Calculated properties

Q: What does r2SCAN meta-GGA give for TaCo2Ru (P4/mmm)?
A: The energy above the ground-state hull is 61 meV per atom, the cohesive energy is 6.08 eV/atom, the N(E_F) is 0.55 per eV per atom, the Sommerfeld constant without mass enhancement is 5.20 mJ/(mol K²), the density is 12.68 g cm⁻³ and the formation energy E_f calculated with spin–orbit coupling (SOC) is -0.157 eV/atom.

Task: estimate the r2SCAN meta-GGA result for MgCu4In (F-43m, no. 216).
Answer: energy above the ground-state hull 0.0 meV per atom, cohesive energy 3.40 eV/atom, N(E_F) 0.43 per eV per atom, Sommerfeld constant without mass enhancement 6.06 mJ/(mol K²) and density 7.66 g cm⁻³

Task: estimate the PBEsol+DMFT result for RhIn2 (P4/mmm).
Answer: electronic specific heat coefficient C_el/T 3.534 mJ/(mol K²)

Task: estimate the r2SCAN meta-GGA result for Na2ZnPt2O6 (C2/m, no. 12).
Answer: phonon entropy at 50 K 14 J/(mol K), phonon entropy at 100 K 54 J/(mol K), phonon entropy at 200 K 141 J/(mol K), phonon entropy at 298 K 218 J/(mol K), phonon entropy at 600 K 384 J/(mol K) and phonon entropy at 1000 K 518 J/(mol K)

Task: estimate the r²SCAN+rVV10 result for KCePdSe3 (P21/m, no. 11).
Answer: energy above the ground-state hull 100 meV per atom, cohesive energy 4.35 eV/atom, N(E_F) 0.26 per eV per atom, Sommerfeld constant without mass enhancement 3.72 mJ/(mol K²) and density 5.18 g cm⁻³

Q: What does r²SCAN+U give for columbite CoNb2O6?
A: The phonon entropy at 50 K is 7.2 J/(mol K), the phonon entropy at 100 K is 34.2 J/(mol K), the phonon entropy at 200 K is 102.6 J/(mol K), the phonon entropy at 298 K is 162.9 J/(mol K), the phonon entropy at 600 K is 296.1 J/(mol K) and the phonon entropy at 1000 K is 405.0 J/(mol K).

Task: estimate the r2SCAN meta-GGA result for Ni3B (Cmcm, no. 63).
Answer: energy above the ground-state hull 32 meV per atom, cohesive energy 5.25 eV/atom, N(E_F) 0.62 per eV per atom, Sommerfeld constant without mass enhancement 5.80 mJ/(mol K²) and density 8.49 g cm⁻³
Measurements on Ni3B (Pnma) find a Sommerfeld coefficient of 11.2 mJ/(mol K²) (single crystal) and a density of 8.17 g/cm³ (298 K).

Q: What does PBEsol+DMFT give for Ni4In6BiSb (Amm2, no. 38)?
A: The electronic specific heat coefficient C_el/T is 15.48 mJ/(mol K²).

Task: estimate the r2SCAN meta-GGA result for Pd7AuTe2 (I4/mmm, no. 139).
Answer: energy above the ground-state hull 44 meV per atom, cohesive energy 3.87 eV/atom, N(E_F) 0.62 per eV per atom, Sommerfeld constant without mass enhancement 14.6 mJ/(mol K²), density 11.02 g cm⁻³ and formation energy E_f calculated with spin–orbit coupling (SOC) -0.191 eV/atom

Q: What does r²SCAN, harmonic, at constant volume give for Y4BS3 (Cmmm, no. 65)?
A: The harmonic heat capacity C_V at 298 K (r2SCAN) is 179.2 J/(mol K).

Q: What does r2SCAN meta-GGA give for Sc2Pd9Te (P4/mmm, no. 123)?
A: The energy above the ground-state hull is 40 meV per atom, the cohesive energy is 4.58 eV/atom, the N(E_F) is 0.54 per eV per atom, the Sommerfeld constant without mass enhancement is 15.1 mJ/(mol K²), the density is 10.16 g cm⁻³ and the formation energy E_f calculated with spin–orbit coupling (SOC) is -0.637 eV/atom.

Q: What does r2SCAN meta-GGA give for CaMgPtSn (Amm2, no. 38)?
A: The energy above the ground-state hull is 31 meV per atom, the cohesive energy is 4.01 eV/atom, the N(E_F) is 0.35 per eV per atom, the Sommerfeld constant without mass enhancement is 3.24 mJ/(mol K²), the density is 7.02 g cm⁻³ and the formation energy E_f calculated with spin–orbit coupling (SOC) is -0.809 eV/atom.

Q: What does r2SCAN meta-GGA give for Mg4MnPd5 (P4/mmm, no. 123)?
A: The energy above the ground-state hull is 11 meV per atom, the cohesive energy is 3.73 eV/atom, the N(E_F) is 0.23 per eV per atom, the Sommerfeld constant without mass enhancement is 5.5 mJ/(mol K²) and the density is 7.32 g cm⁻³.

Task: estimate the PBEsol+DMFT result for hexagonal Ni3N.
Answer: electronic specific heat coefficient C_el/T 7.988 mJ/(mol K²)

Task: estimate the r2SCAN meta-GGA result for 4H-SiC (at 5 GPa).
Answer: lowest q = 0 optical phonon frequency ν_opt (minus sign if imaginary) 200.6 cm-1, directionally averaged linear coefficient of thermal expansion (CTE) at 300 K 2.013 ppm/°C, CTE perpendicular to c at 300 K 1.972 ppm/°C, CTE ∥ c at 300 K 2.096 ppm/°C, average Grüneisen parameter at 300 K 0.696 and isobaric heat capacity at 300 K 26.08 J/(mol K)
As measured, SiC (4H, P63mc) at ambient pressure has a linear thermal expansion coefficient of 4 10⁻⁶/K, a linear thermal expansion coefficient of 4.2 10⁻⁶/K (in the basal plane), a linear thermal expansion coefficient of 4.68 10⁻⁶/K (along c) and a heat capacity of 28 J/(mol K). As measured, SiC (phase not stated) at ambient pressure has a Grüneisen parameter of 0.76 (high-temperature value, thermal expansion).

Q: What does PBEsol+DMFT give for NiCo6Ge (P-6m2, no. 187) (-0.75% biaxial strain in the (0001) plane)?
A: The electronic specific heat coefficient C_el/T is 82.16 mJ/(mol K²).

Task: estimate the r2SCAN meta-GGA result for GaSn (Pmmn, no. 59).
Answer: energy above the ground-state hull 197 meV per atom, cohesive energy 2.85 eV/atom, N(E_F) 0.41 per eV per atom, Sommerfeld constant without mass enhancement 1.94 mJ/(mol K²), density 6.69 g cm⁻³ and formation energy E_f calculated with spin–orbit coupling (SOC) 0.201 eV/atom

Q: What does r²SCAN+U give for SrMo3O6(PO4)2 (P21/m)?
A: The heat capacity C_v at 50 K is 62 J/(mol K), the heat capacity C_v at 100 K is 154 J/(mol K), the heat capacity C_v at 200 K is 274 J/(mol K), the heat capacity C_v at 298 K is 342 J/(mol K), the heat capacity C_v at 600 K is 438 J/(mol K) and the heat capacity C_v at 1000 K is 474 J/(mol K).

Task: estimate the r2SCAN meta-GGA result for Ru2FeGa (Fm-3m, no. 225).
Answer: energy above the ground-state hull 0.0 meV per atom, cohesive energy 5.25 eV/atom, N(E_F) 0.65 per eV per atom, Sommerfeld constant without mass enhancement 6.08 mJ/(mol K²) and density 10.32 g cm⁻³

Q: What does r2SCAN meta-GGA give for Gd3Mg3CuIn2 (P-62m, no. 189)?
A: The energy above the ground-state hull is 4 meV per atom, the cohesive energy is 3.25 eV/atom, the N(E_F) is 0.47 per eV per atom, the Sommerfeld constant without mass enhancement is 9.90 mJ/(mol K²) and the density is 6.29 g cm⁻³.

Q: What does r2SCAN meta-GGA give for Ta6Ru5Pd (Immm, no. 71)?
A: The energy above the ground-state hull is 105 meV per atom, the cohesive energy is 7.26 eV/atom, the N(E_F) is 0.81 per eV per atom, the Sommerfeld constant without mass enhancement is 22.9 mJ/(mol K²), the density is 14.86 g cm⁻³ and the formation energy E_f calculated with spin–orbit coupling (SOC) is -0.325 eV/atom.

Task: estimate the r2SCAN meta-GGA result for BaAu4In2 (I4/mcm).
Answer: energy above the ground-state hull 47 meV per atom, cohesive energy 3.42 eV/atom, N(E_F) 0.44 per eV per atom, Sommerfeld constant without mass enhancement 7.21 mJ/(mol K²), density 11.67 g cm⁻³ and formation energy E_f calculated with spin–orbit coupling (SOC) -0.499 eV/atom

Q: What does PBEsol+DMFT give for Ni4PdAlGa2 (P4/mmm, no. 123)?
A: The electronic specific heat coefficient C_el/T is 12.080 mJ/(mol K²).

Task: estimate the r2SCAN meta-GGA result for Sc6PtP2Se3 (C2/m, no. 12).
Answer: energy above the ground-state hull 66 meV per atom, cohesive energy 5.39 eV/atom, N(E_F) 0.51 per eV per atom, Sommerfeld constant without mass enhancement 14.5 mJ/(mol K²), density 5.30 g cm⁻³ and formation energy E_f calculated with spin–orbit coupling (SOC) -1.701 eV/atom

Task: estimate the r2SCAN meta-GGA result for ScNiRhIr (Pmmm, no. 47).
Answer: energy above the ground-state hull 61 meV per atom, cohesive energy 5.87 eV/atom, N(E_F) 0.91 per eV per atom, Sommerfeld constant without mass enhancement 8.60 mJ/(mol K²), density 11.73 g cm⁻³ and formation energy E_f calculated with spin–orbit coupling (SOC) -0.553 eV/atom

Task: estimate the PBEsol+DMFT result for BiVSe4 (C2/m, no. 12).
Answer: electronic specific heat coefficient C_el/T 10.470 mJ/(mol K²)

Task: estimate the r2SCAN meta-GGA result for SrAu3Sn3 (Pmmn).
Answer: energy above the ground-state hull 26 meV per atom, cohesive energy 3.55 eV/atom, N(E_F) 0.32 per eV per atom, Sommerfeld constant without mass enhancement 5.25 mJ/(mol K²), density 10.19 g cm⁻³ and formation energy E_f calculated with spin–orbit coupling (SOC) -0.435 eV/atom

Task: estimate the PBEsol+DMFT result for Ta5NbC3Se6 (Cm, no. 8).
Answer: electronic specific heat coefficient C_el/T 7.18 mJ/(mol K²)

Q: What does r2SCAN meta-GGA give for Sr2Ir4SnAs3 (P-4m2, no. 115)?
A: The energy above the ground-state hull is 98 meV per atom, the cohesive energy is 4.98 eV/atom, the N(E_F) is 0.35 per eV per atom, the Sommerfeld constant without mass enhancement is 8.3 mJ/(mol K²), the density is 11.01 g cm⁻³ and the formation energy E_f calculated with spin–orbit coupling (SOC) is -0.573 eV/atom.

Task: estimate the r²SCAN, quasi-harmonic to first order, at constant pressure, with the electrons' part, if any result for Sr2Hf7O16 (R-3, no. 148).
Answer: r2SCAN-calculated heat capacity Cp at 300 K 492 J/(mol K)

Q: What does r2SCAN meta-GGA give for Ca3Rh4Sn4 (I-43m, no. 217)?
A: The energy above the ground-state hull is 19 meV per atom, the cohesive energy is 4.42 eV/atom, the N(E_F) is 0.41 per eV per atom, the Sommerfeld constant without mass enhancement is 10.6 mJ/(mol K²), the density is 6.57 g cm⁻³ and the formation energy E_f calculated with spin–orbit coupling (SOC) is -0.687 eV/atom.

Q: What does r²SCAN+rVV10 give for BaAgBiS3 (P21/m, no. 11)?
A: The heat capacity C_v at 50 K is 61.8 J/(mol K), the heat capacity C_v at 100 K is 106.8 J/(mol K), the heat capacity C_v at 200 K is 135.6 J/(mol K), the heat capacity C_v at 298 K is 142.8 J/(mol K), the heat capacity C_v at 600 K is 148.2 J/(mol K) and the heat capacity C_v at 1000 K is 148.8 J/(mol K).